Computed values

Q: What does HSE06@PBE give for cubic PtRbCsI$_6$ (#216) (ε$_{biax}$ = -0.8% in the (111) plane)?
A: The computed E$_{gap}$ is 1.2 eV.

Task: estimate the PBE0 result for cubic BP (under 20 GPa).
Answer: computed E$_{gap}$ 2.5 eV
As measured, BP (zinc blende, F-43m) at ambient pressure has a band gap of 2.0 eV.